Computed values

[r²SCAN] Ge2P2S [No. 36]: mean atomic volume = 22 Å3/atom